DFT results

Within r²SCAN, MgAuSb(110) surface [#216] is found to have an E_vac − EF of 4.11 eV.
Within r2SCAN+rVV10, SrCaNi [#11] (remark: metallic, and in good metals electrons carry most of the heat) is found to have a Pugh ratio (K/G) of 2.20, a longitudinal elastic wave velocity (vl) of 3.17 km/s, a transverse wave speed cT of 1.69 km/s, a Debye-averaged speed of sound of 1.89 km/s, a Debye temperature TD of 177 K and a minimum lattice thermal conductivity of 0.36 W/mK.
The (100) surface of TlSbO4 [Cmmm] (10.3 Å film) was studied in SOGGA, where its E_vac − EF equals 6.87 eV.
CuBeGaSe3 [#8] was studied in r2SCAN+rVV10, where its ΔEf equals -0.66 eV atom⁻¹.
Ca4CuAgN2 [Amm2] was studied in r²SCAN, where its absorptive part of the interband relative permittivity at 0.5 eV equals 2.0, its absorptive part of the interband relative permittivity at 0.75 eV equals 0.51, its absorptive part of the interband relative permittivity at 1 eV equals 2.4, its absorptive part of the interband relative permittivity at 1.25 eV equals 16, its absorptive part of the interband relative permittivity at 1.5 eV equals 19 and its absorptive part of the interband relative permittivity at 2 eV equals 11.
Within r²SCAN, CoAl2 [#123] is found to have a bare plasma frequency ωpl of 5.88 eV, a √⟨v_F²⟩ of 6.45 ×10⁵ m/s, an interconnect figure of merit ρλ of 11.1 ×10⁻¹⁶ Ω m², a lowest Drude plasma frequency of 4.72 eV, a largest principal value of ωp of 6.39 eV and a resistivity–mean free path product along the best axis of 9.46 ×10⁻¹⁶ Ω m².
Ba2Mn2As2O [C2/m] was studied in r2SCAN + spin-orbit coupling, where its MAE per unit volume equals 0.25 MJ/m³ and its E_MCA equals 0.13 meV per magnetic atom.
Within r2SCAN+rVV10, amorphous Si73Ca27 oxide (remark: a learned potential made the glass) is found to have a mass per unit volume of 2.593 g/cc, an elastic modulus of 70.537 GPa, an average cation CN of 4.527, an average bond length of 1.895 Å and a ΔE_form of -3.074 eV atom⁻¹.
Hg2Zn [#139] was studied in r²SCAN, where its calculated band-gap energy equals 0.00 eV.
KNa5H6 [#12] was studied in r²SCAN, where its minimum sodium–hydrogen bond distance d_min equals 2.31 Å and its minimum potassium–hydrogen bond distance d_min equals 2.62 Å.
NbV2P [#63] was studied in r²SCAN, where its ΔEf equals -0.79 eV atom⁻¹.
Within HSE06 + spin-orbit coupling, electrons as charge carriers in Ba2Ca2P2S [#139] is found to have a max. power factor/τ (T = 300 K) of 3.3 ×10¹⁰ W/(m K² s), a max. power factor/τ (T = 600 K) of 9.0 ×10¹⁰ W/(m K² s) and a max. power factor/τ (T = 900 K) of 15 ×10¹⁰ W/(m K² s).
Within PET-OMAD-S (machine-learned potential), CoCuAl2 [#139] (uniaxial strain ∥ [110]: -1%) is found to have an average volume per atom of 12.0 Å^3/atom.
Within r2SCAN+U, Ni2CoV2O8 [#64] is found to have a hole mass along the a-axis of 2.5 m_0 and a c-axis hole effective mass of 2.6 m_0.
Within r2SCAN+rVV10, AlSnBrCl4 [#12] is found to have an energy above hull (E_hull) of 44 meV/atom, a cohesion energy of 3.45 eV atom⁻¹, a crystal density of 2.68 g/cc and a formation energy E_f calculated with spin–orbit coupling (SOC) of -1.456 eV atom⁻¹.
TiTa2B4 [#71] was studied in r²SCAN, where its stiffness matrix element C44 equals 258 GPa, its stiffness matrix element C55 equals 238 GPa and its stiffness matrix element C66 equals 271 GPa.
Within r²SCAN, RbHS [Cmcm] (at 6 GPa) is found to have a minimum optical phonon frequency ω_min at the Γ point (imaginary modes negative) of -154.9 cm^-1, an average high-frequency dielectric constant of 3.301 and a n∞ (orientational average) of 1.817.
OsClBr3 [#9] was studied in rVV10, where its maximum spin magnetic moment on a single atom equals 1.161 μB.
Within r2SCAN+U, MgNiMoO(PO4)2 [#62] is found to have a local magnetic moment on Ni of 1.71 μB and a local magnetic moment on Mo of -1.01 μB.
P-type carriers in Sn3S4 [#166] was studied in HSE06 + spin-orbit coupling, where its absolute Seebeck coefficient S(T = 600 K) at doping level N = 1e+18 cm⁻³ equals 8 μV/K, its absolute Seebeck coefficient S(T = 600 K) at doping level N = 1e+19 cm⁻³ equals 8 μV/K, its absolute Seebeck coefficient S(T = 600 K) at doping level N = 1e+20 cm⁻³ equals 9 μV/K and its absolute Seebeck coefficient S(T = 600 K) at doping level N = 1e+21 cm⁻³ equals 11 μV/K.
Within r²SCAN, InPaO4 [#91] is found to have a ΔEf of -3.00 eV atom⁻¹.
YZrCo4 [#216] was studied in r²SCAN, where its average Bader volume of Y equals 13.7 Å³, its average Bader volume of Zr equals 14.6 Å³ and its average Bader volume of Co equals 14.8 Å³.
Sr2CaIrS6 [#14] was studied in r2SCAN+rVV10, where its ΔEf equals -1.50 eV atom⁻¹.
mercury(II) iodide nitrate(001) surface [#62] (outermost layer I, subsurface 2 O) was studied in r2SCAN+rVV10, where its E_surf equals 0.11 J m-2.